Simulation summary

r2SCAN+rVV10 gives non-crystalline lanthanum tantalum aluminum oxide (La₀.₄₄Ta₀.₃₁Al₀.₂₅O₁.₈₁) (remark: a learned potential made the glass) an optical dielectric constant of 3.90 and a static relative permittivity of 19.9.

DFT (r2SCAN) predicts that Pt₃GaSi₂ [P2₁/m, #11] has a stiffness matrix element C11 of 259 GPa, a stiffness matrix element C12 of 155 GPa, a stiffness matrix element C13 of 144 GPa, a stiffness matrix element C22 of 201 GPa, a stiffness matrix element C23 of 153 GPa and a stiffness matrix element C33 of 233 GPa.